First-principles data

Calculations on ordered ScHf0.5Ti0.5N2 (space group #10) with DFT-r2SCAN yield a daylight transmittance of a 10 nm film of 80 %, a hyperbolic spectral bandwidth Δ(ħω) of 0.00 eV and a ⟨ε2^inter⟩ (800–2500 nm) of 5.2.

Calculations on Mg2 Mn1 Nb2 O8 (space group #15) with r2SCAN+U yield an energy above hull (E_hull) of 4 meV per atom and a ρ of 4.68 g/cm3.